formula	space group	functional	remark	result
Ti (titanium)	No. 225	EAM (force field)	-	volume of the unit cell (4 atoms) 71.69 Å³
CuMo	No. 51	HSE12s	-	volume of the unit cell (Z = 2) 54.67 Å³; volume per atom 13.67 Å³
C7H6FNS	No. 2	r2SCAN+rVV10	-	volume of the unit cell 649.6 Å³; number of atoms in the cell 64
LiSr4Tm3Se8	R-3m	r2SCAN+rVV10	-	volume of the unit cell (hexagonal axes, 48 atoms) 1233 Å³
Co2ScGe2	No. 139	r²SCAN	-	volume of the unit cell 145.8 Å³; number of formula units Z 2; volume per atom 14.58 Å³
orthorhombic silicon disulfide	-	PBE+D3(BJ)	-	volume of the unit cell 284.0 Å³; number of formula units Z 4; volume per atom 23.67 Å³
Zr2GeSiTe2	No. 115	r²SCAN	-	volume of the unit cell 141.2 Å³; number of formula units Z 1; volume per atom 23.54 Å³
Ir4Fe	R-3m	r²SCAN	doubtful: two programs disagree under PBEsol	volume of the unit cell (hexagonal axes, Z = 3) 209.1 Å³
AcK2SbSe4	No. 10	mBEEF	-	volume of the unit cell (8 atoms) 258.0 Å³; volume per atom 32.25 Å³
KS	P-6m2	PET-OMAD-S (machine-learned potential)	-	volume of the unit cell (4 atoms) 118.1 Å³
cubic antiperovskite SnCa3O	-	rev-vdW-DF2	-	volume of the unit cell (5 atoms) 111.9 Å³
KAs4O6Br	P6/mmm	r²SCAN	-	volume of the unit cell (12 atoms) 216.9 Å³; volume per atom 18.07 Å³
SnGaIr2Fe4	No. 115	HSEsol	-	volume of the unit cell (Z = 1) 110.0 Å³
Ti2LaKO6	No. 38	PBE	-	volume of the unit cell (Z = 2) 246.1 Å³
In4Au4Te7Se	No. 8	r²SCAN	-	volume of the unit cell 1096 Å³; number of formula units Z 2
BiRhLa	No. 189	r²SCAN	-	volume of the unit cell (9 atoms) 219.4 Å³